monoclinic Nb₄CN₃ (No. 10) was studied in MACE-MPA-0 (machine-learned potential) (remark: without LO-TO splitting), where its top zone-centre optical mode equals 587 cm^-1.

Within r2SCAN+rVV10, non-crystalline Si–Y–O–N (23.1 at.% Si, 14.8 at.% Y, 49.7 at.% O and 12.4 at.% N) (remark: a learned potential made the glass) is found to have an average Born effective charge of N of -2.31 e, an average Born effective charge of O of -1.99 e, an average Born effective charge of Si of 3.19 e and an average Born effective charge of Y of 3.66 e.